With r²SCAN+rVV10, we obtain for neutral antisite Ni on the As sublattice in NiRb2As2 [Cmcm] (30-atom cell, from the pure elements) (remark: doubtful: it includes the strain energy of another functional's geometry) a defect formation enthalpy ΔHf of 3.6 eV.
Calculations on neutral antisite Re on the Se sublattice (site 2 of 4) in ReMoNb2Se8 [Pmm2] (24-atom cell, from the pure elements) with optB88-vdW (remark: doubtful: it includes the strain energy of another functional's geometry) yield a defect formation enthalpy ΔHf of 4.1 eV.
With DFT (PBEsol), we obtain for a neutral vacant Cr site (next to 8 Cr) in Cr3W [Fm-3m] (32-atom cell, W-rich) (remark: doubtful) a defect formation enthalpy ΔHf of 3.4 eV.
With r²SCAN+D4, we obtain for a neutral vacant As site (site 7 of 8) in ordered In0.125Ga0.375Al0.5As [Pm] (64-atom cell, from the pure elements) (remark: doubtful: it includes the strain energy of another functional's geometry) a defect formation enthalpy ΔHf of 3.6 eV.
Calculations on a neutral Mo-on-Ta antisite (next to 5 Mo and 9 Ta) in TaMo [P4/nmm] (32-atom cell, Ta-rich) with DFT (PBEsol) yield a defect formation enthalpy ΔHf of 0.3 eV.
Calculations on a neutral vacant Al site (next to 3 Ni and 3 Pd) in Al2NiPd3Zr2 [P3m1] (32-atom cell, from the pure elements) with r2SCAN meta-GGA yield a defect formation enthalpy ΔHf of 3.0 eV.
Calculations on a neutral vacant Ge site (site 2 of 2) in ordered Sn0.5GeSi1.5N4 [Pm] (28-atom cell, from the pure elements) with DFT (PBEsol) yield a defect formation enthalpy ΔHf of 8.9 eV.
Calculations on a neutral vacant O site in In2TeO6 [P321] (site 6g at 0.09 0.21 0.22, O-rich) with r2SCAN meta-GGA yield a defect formation enthalpy ΔHf of 3.2 eV.